According to PET-OMat-S (machine-learned potential), Ru3Mo3Nb2 in Cmmm has a Hill shear modulus of 61.19 GPa, an aggregate Young's modulus Y (VRH) of 169.0 GPa, a Poisson's ratio νH in the Hill approximation of 0.381, a polycrystalline longitudinal elastic wave velocity vl of 5.577 km/s, a polycrystalline transverse sound velocity of 2.442 km/s and a θD from the mean sound velocity of 327.7 K.